First-principles data

r2SCAN+SOC predicts that tetragonal Ti₂MnNiIr₂Ga₂ in P4̄m2 has a spin magnetisation of 0.27 T.
r2SCAN+SOC predicts that rhombohedral FrCr(CO₃)₂ in R3̄ has a spin magnetisation of 0.25 T.